{"formula": "Rb2OsO2F4", "sg": "C2/m", "xc": "LDA", "conduction-band effective mass [m_e]": 3.98}
{"formula": "ordered Ga0.2Al0.8P0.4As0.6", "sg": "R3m", "case": "+3.6% shear strain between [11-20] and [0001]", "xc": "PBEsol", "conduction-band effective mass [m_e]": 0.34}
{"formula": "perovskite KNiF3", "xc": "r²SCAN+U", "conduction-band effective mass [m_e]": 2.60}
{"formula": "Sr4OF6", "sg": "P42/nmc", "xc": "r2SCAN", "conduction-band effective mass [m_e]": 0.57}
{"formula": "ZnGeP2", "sg": "C2", "xc": "r²SCAN-L", "conduction-band effective mass [m_e]": 0.18}
{"formula": "C15H9I2N", "sg": "P-1", "xc": "r²SCAN+rVV10", "conduction-band effective mass [m_e]": 6.50}
{"formula": "α-Bi2O3", "sg": "P21/c", "case": "+1% uniaxial strain along [100]", "xc": "PBEsol", "conduction-band effective mass [m_e]": 0.87}
{"formula": "Li2S2O6·2H2O", "sg": "Pnma", "xc": "r²SCAN+rVV10", "conduction-band effective mass [m_e]": 2.40}
{"formula": "Sr2LaNbO6", "sg": "C2/m", "xc": "r2SCAN", "remark": "doubtful", "conduction-band effective mass [m_e]": 0.93}
{"formula": "α-Ca(BH4)2", "sg": "Fddd", "xc": "r2SCAN", "conduction-band effective mass [m_e]": 0.67}
{"formula": "Fr2KAmCl6", "sg": "Fm-3m", "xc": "r²SCAN+rVV10", "conduction-band effective mass [m_e]": 18.00}
{"formula": "ZnMn3(P2O7)2", "sg": "P21/c", "xc": "r²SCAN+U", "conduction-band effective mass [m_e]": 0.55}
{"formula": "C6H14AgClN2O4", "sg": "P21/m", "xc": "r²SCAN+rVV10", "conduction-band effective mass [m_e]": 1.50}
{"formula": "SrSn3Ti4O12", "sg": "Amm2", "case": "at 8 GPa", "xc": "r2SCAN", "remark": "doubtful", "conduction-band effective mass [m_e]": 0.98}
{"formula": "PbBrCl", "sg": "Pnma", "xc": "r²SCAN+rVV10", "conduction-band effective mass [m_e]": 0.59}
{"formula": "Na3InCl6", "sg": "R-3", "xc": "PBEsol", "conduction-band effective mass [m_e]": 0.61}
{"formula": "SrAc2H8", "sg": "Immm", "xc": "r2SCAN", "conduction-band effective mass [m_e]": 0.87}
{"formula": "C10H14O4Pt", "sg": "P-1", "xc": "HSE06+D3", "remark": "doubtful", "conduction-band effective mass [m_e]": 2.53}
{"formula": "C9H12Br2CuN4O3", "sg": "P-1", "xc": "r²SCAN+rVV10", "conduction-band effective mass [m_e]": 42.00}
{"formula": "Cs3InCl6", "sg": "R-3", "xc": "BLYP", "conduction-band effective mass [m_e]": 0.76}
{"formula": "MgMn3CrO8", "sg": "C2/m", "xc": "r²SCAN+U", "conduction-band effective mass [m_e]": 1.10}
{"formula": "PbGe3O8", "sg": "C2/m", "case": "-1.6% uniaxial strain along [010]", "xc": "BLYP", "conduction-band effective mass [m_e]": 0.16}
{"formula": "PbSnTe2", "sg": "R-3m", "xc": "r²SCAN+rVV10", "conduction-band effective mass [m_e]": 0.19}
{"formula": "Li3Cr2PuSe6", "sg": "C2/m", "xc": "r2SCAN", "conduction-band effective mass [m_e]": 1.30}
{"formula": "Ba4HfO6", "sg": "R-3c", "xc": "r2SCAN", "conduction-band effective mass [m_e]": 3.30}
{"formula": "Cs2Zn5(HPO4)6·4H2O", "sg": "P-1", "xc": "r²SCAN+rVV10", "conduction-band effective mass [m_e]": 0.51}
{"formula": "SrSe3", "sg": "Pc", "xc": "MS-PBEl", "remark": "doubtful", "conduction-band effective mass [m_e]": 0.38}
{"formula": "LaMnSbO6", "sg": "P312", "case": "at 9 GPa", "xc": "LMBJ", "conduction-band effective mass [m_e]": 2.27}
{"formula": "K2SeBr4", "sg": "I4/mmm", "xc": "r²SCAN+rVV10", "conduction-band effective mass [m_e]": 0.62}
{"formula": "ordered IrSnSe0.5S0.5", "sg": "Pc", "case": "+2.4% biaxial strain in the (010) plane, other dimensions held", "xc": "r2SCAN", "conduction-band effective mass [m_e]": 1.75}
{"formula": "Y2O2Se", "sg": "P63/mmc", "xc": "r2SCAN", "conduction-band effective mass [m_e]": 0.66}
{"formula": "KPbYCl6", "sg": "P-31c", "xc": "r²SCAN+rVV10", "conduction-band effective mass [m_e]": 3.00}